Computed values

Crystal	Space group	Method	Result
TlMgLaMoO<sub>6</sub>	F-43m, cubic	vdW-DF-cx	unit cell volume 503.4 Å³; number of atoms in the cell 40
zincblende magnesium sulphide	-	r²SCAN	conventional cell volume (8 atoms) 181.6 Å³
potassium sodalite (K<sub>4</sub>Al<sub>3</sub>Si<sub>3</sub>O<sub>12</sub>Cl)	-	r²SCAN	unit cell volume (46 atoms) 799.9 Å³; volume per atom 17.39 Å³
Ba<sub>2</sub>Ni<sub>3</sub>N<sub>2</sub>	Aea2, orthorhombic	r²SCAN	volume of the conventional unit cell 539.3 Å³; number of formula units Z 4
PtPdSn<sub>2</sub>	P-3m1, trigonal	PBE	unit cell volume 83.30 Å³; number of formula units Z 1; volume per atom 20.82 Å³
double perovskite Ba<sub>2</sub>CaIrO<sub>6</sub>	-	r²SCAN	unit cell volume (40 atoms) 586.4 Å³
Na<sub>3</sub>SmBr<sub>6</sub>	R-3, rhombohedral	PBEsol	unit-cell volume (hexagonal axes) 952.8 Å³; number of formula units Z 3; volume per atom 31.76 Å³
Zr<sub>3</sub>SnS<sub>8</sub>	Cm, monoclinic	r2SCAN+D3(BJ)	unit-cell volume (24 atoms) 553.1 Å³
AuRhO<sub>2</sub>	P6<sub>3</sub>/mmc, hexagonal	PET-MAD-S 1.6 (machine-learned potential)	volume of the conventional unit cell (Z = 2) 101.7 Å³
Ruddlesden–Popper La<sub>2</sub>Ag<sub>2</sub>Ti<sub>3</sub>O<sub>10</sub>	-	PET-OMat-S (machine-learned potential)	cell volume (34 atoms) 437.4 Å³
KRbSb₂S₄	C2, monoclinic	r²SCAN	unit cell volume 505.1 Å³; number of formula units Z 2; volume per atom 31.57 Å³
WNb<sub>3</sub>	P4/mmm, tetragonal	PBEsol	volume of the unit cell 67.75 Å³; number of formula units Z 1
pentaniobium trisilicide	I4/mcm, tetragonal	r2SCAN+D3(BJ)-ATM	volume of the conventional unit cell 510.5 Å³; number of atoms in the cell 32
aluminum	P6/mmm, hexagonal	PBEsol	unit cell volume (3 atoms) 50.42 Å³
L21 Pd<sub>2</sub>ZrSn	-	PBE0	conventional cell volume (Z = 4) 285.0 Å³
TiNbMnFe	P4mm, tetragonal	r²SCAN	unit-cell volume 54.60 Å³; number of formula units Z 1